Simulation summary

rubidium cadmium chloride RbCd2Cl5 (Cmcm)
functional: r²SCAN+rVV10
minimum optical phonon frequency at q = 0: 30 1/cm
highest Γ-point phonon frequency without LO–TO splitting: 265 1/cm